crystal  space group  theory  remark  result
As1 O1 Sb1 Zn1  P4/nmm  r²SCAN  -  conventional cell volume 136.3 Å³; number of atoms in the cell 8
B7N4P3  I-4m2  PET-OMAD-S (machine-learned potential)  -  conventional cell volume (28 atoms) 225.7 Å³
Ba1 O3 Pd1  P6$_{3}$mc  HSE06  -  conventional cell volume 151.0 Å³; number of atoms in the cell 10
Bi4 S3  R-3m  rev-vdW-DF2  -  conventional cell volume (hexagonal axes, Z = 6) 1197 Å³; volume per atom 28.50 Å³
Cs1 F18 K5 Mg6  C2/m  r²SCAN+rVV10  -  conventional cell volume (60 atoms) 768.0 Å³; volume per atom 12.80 Å³
B1 Pt2  R-3m  rev-vdW-DF2  -  conventional cell volume (hexagonal axes, 9 atoms) 118.4 Å³
Cu1 Pt5  P-62m  PET-OMat-S (machine-learned potential)  -  conventional cell volume 90.95 Å³; number of formula units Z 1; volume per atom 15.16 Å³
HfW2O8  P2  r²SCAN  -  conventional cell volume (Z = 1) 141.2 Å³
As2 Au3 H3 La3 P1  R3  PBEsol+D3(BJ)  -  conventional cell volume (hexagonal axes, Z = 3) 610.3 Å³; volume per atom 16.95 Å³
Ag1 Ba2 Cd3  R-3m  rev-vdW-DF2  -  conventional cell volume (hexagonal axes, 18 atoms) 536.9 Å³
Na2 Nb1 O6 V1  Fm-3m  GGA-PBEsol  -  conventional cell volume 448.7 Å³; number of atoms in the cell 40
B6 O18 Sr7 Zr1  R-3  r²SCAN  -  conventional cell volume (hexagonal axes, 96 atoms) 1281 Å³
Fe2Co3Sn  P-3m1  GGA-PBEsol  -  conventional cell volume (Z = 2) 146.8 Å³
CoCu3  Pmmn  GGA-PBEsol  not the ground state  conventional cell volume (8 atoms) 88.78 Å³
LiScGe2O6  R3  r²SCAN  -  conventional cell volume (hexagonal axes) 286.8 Å³; number of formula units Z 3; volume per atom 9.560 Å³
Mo5Ir4Rh  P4/mmm  PET-OMAD-S (machine-learned potential)  -  conventional cell volume 144.8 Å³; number of atoms in the cell 10
GdFeO3-type barium zirconium trisulfide  -  r²SCAN  -  conventional cell volume 495.6 Å³; number of atoms in the cell 20
Ga8 La1 Mn4  I4/mmm  r²SCAN  -  conventional cell volume 431.1 Å³; number of formula units Z 2; volume per atom 16.58 Å³
O6 Os1 Rb2 Sr1  Fm-3m  GGA-PBEsol  -  conventional cell volume 634.6 Å³; number of atoms in the cell 40
Hg2STe  P3m1  Stillinger-Weber (force field)  -  conventional cell volume 116.1 Å³; number of atoms in the cell 4; volume per atom 29.02 Å³
hexagonal La2O3  P-3m1  GGA-PBEsol  -  conventional cell volume 79.69 Å³; number of formula units Z 1
Cr1 Fe2 Li3 O6  C2/m  PBE+U  -  conventional cell volume (24 atoms) 223.4 Å³
C$_{16}$H$_{28}$N$_{2}$NiO$_{10}$S$_{4}$  P-1  r²SCAN+rVV10  -  conventional cell volume (Z = 1) 566.1 Å³
hexagonal strontium nickelate  -  PET-OMat-S+D3(BJ) (machine-learned potential)  -  conventional cell volume (Z = 2) 118.7 Å³